[r2SCAN] Mg3RuIr2Sn3 (P-62m): cell volume V (Z = 1) = 160.4 Å³